{"formula": "Nb3Si5C8", "sg": "P3m1", "xc": "DFT-r2SCAN", "unit cell volume (16 atoms) [Å³]": 189.0}
{"formula": "Lu2TaNbO8", "sg": "C2", "xc": "SevenNet-l3i5 (machine-learned potential)", "cell volume [Å³]": 289.5, "number of atoms in the cell": 24}
{"formula": "Zn3V", "sg": "Pm-3m", "xc": "DFT-r2SCAN", "volume of the conventional unit cell [Å³]": 54.31, "number of formula units Z": 1, "volume per atom [Å³]": 13.58}
{"formula": "Heusler Zn2MgY", "xc": "DFT-r2SCAN", "unit cell volume (16 atoms) [Å³]": 313.0, "volume per atom [Å³]": 19.56}
{"formula": "SnGe2Te3", "sg": "P4/mmm", "xc": "DFT-PBEsol", "cell volume V [Å³]": 332.0, "number of formula units Z": 2}
{"formula": "WCu3SbTe3", "sg": "R3m", "xc": "DFT-r2SCAN", "volume of the conventional unit cell (hexagonal axes, 24 atoms) [Å³]": 612.7}
{"formula": "GeSi4", "sg": "I41/a", "xc": "DFT-r2SCAN", "unit cell volume [Å³]": 412.2, "number of formula units Z": 4}
{"formula": "Cd3Zn3STe5", "sg": "Cm", "xc": "DFT-PBEsol", "conventional cell volume (24 atoms) [Å³]": 701.8}
{"formula": "MgCu2S2", "sg": "P-3m1", "xc": "DFT-r2SCAN", "unit cell volume [Å³]": 77.00, "number of atoms in the cell": 5, "volume per atom [Å³]": 15.40}
{"formula": "In2TlCs3I6", "sg": "C2/m", "xc": "r2SCAN+rVV10", "volume of the unit cell [Å³]": 1165, "number of atoms in the cell": 24}
{"formula": "YCoSi2", "sg": "Cmcm", "xc": "DFT-r2SCAN", "unit-cell volume (16 atoms) [Å³]": 257.8}
{"formula": "caesium iodide", "sg": "Fm-3m", "xc": "DFT-PBE", "unit cell volume [Å³]": 485.7, "number of formula units Z": 4}
{"formula": "Pb3SeTe2", "sg": "Pmmn", "xc": "PET-OMat-S (machine-learned potential)", "unit cell volume (Z = 2) [Å³]": 403.2, "volume per atom [Å³]": 33.60}
{"formula": "scandium orthoaluminate", "sg": "R3c", "xc": "DFT-PBEsol", "conventional cell volume (hexagonal axes, Z = 6) [Å³]": 292.1}
{"formula": "CoMnScSi2", "sg": "I-4m2", "xc": "DFT-r2SCAN", "unit-cell volume (10 atoms) [Å³]": 142.6}
{"formula": "NaSbS2", "sg": "Pm", "xc": "optB86b-vdW", "volume of the unit cell [Å³]": 95.16, "number of formula units Z": 1}
{"formula": "PtMn5As2", "sg": "I4/mcm", "xc": "r2SCAN+rVV10", "volume of the unit cell [Å³]": 497.6, "number of formula units Z": 4}
{"formula": "PtSeO4", "sg": "I-4", "xc": "DFT-r2SCAN", "unit-cell volume (12 atoms) [Å³]": 162.0}
{"formula": "ScKSe2", "sg": "R-3m", "xc": "r2SCAN+rVV10", "unit cell volume (hexagonal axes, 12 atoms) [Å³]": 308.3, "volume per atom [Å³]": 25.69}
{"formula": "Au2I4BrCl", "sg": "Pm", "xc": "BEEF-vdW", "unit cell volume (8 atoms) [Å³]": 326.6}
{"formula": "AsBrCl7", "sg": "P-1", "xc": "r2SCAN+rVV10", "conventional cell volume (18 atoms) [Å³]": 519.3}
{"formula": "Ca4RhAg3", "sg": "R-3m", "xc": "vdW-DF-C09", "unit cell volume (hexagonal axes) [Å³]": 542.6, "number of atoms in the cell": 24, "volume per atom [Å³]": 22.61}
{"formula": "Nb4Ti3Ba8O24", "sg": "P3m1", "xc": "r2SCANh", "unit cell volume (Z = 1) [Å³]": 546.0}
{"formula": "W2Ni2TiHf", "sg": "Imm2", "xc": "HSE12s", "unit cell volume [Å³]": 183.8, "number of formula units Z": 2, "volume per atom [Å³]": 15.31}
{"formula": "MgCa2SbN", "sg": "P4/mmm", "xc": "DFT-r2SCAN", "conventional cell volume (Z = 1) [Å³]": 103.4}
{"formula": "BeHF", "sg": "Cmc21", "xc": "r2SCAN+rVV10", "unit cell volume (12 atoms) [Å³]": 104.0}
{"formula": "Zn2PI", "sg": "Cm", "xc": "DFT-PBE", "unit cell volume (Z = 2) [Å³]": 184.2, "volume per atom [Å³]": 23.03}
{"formula": "InSc7N8", "sg": "C2/m", "xc": "DFT-PBE", "unit cell volume [Å³]": 373.6, "number of formula units Z": 2}
{"formula": "Ni2FeCr", "sg": "Pmmm", "xc": "DFT-PBE", "volume of the unit cell [Å³]": 45.39, "number of formula units Z": 1}
{"formula": "Pa3LiO8", "sg": "Pm-3m", "xc": "DFT-r2SCAN", "unit cell volume [Å³]": 150.6, "number of formula units Z": 1}
{"formula": "zinc selenogallate", "sg": "Fd-3m", "xc": "vdW-DF", "unit-cell volume (56 atoms) [Å³]": 1395}
{"formula": "NbZr2ScC4", "sg": "Imma", "xc": "DFT-r2SCAN", "volume of the unit cell [Å³]": 396.7, "number of atoms in the cell": 32}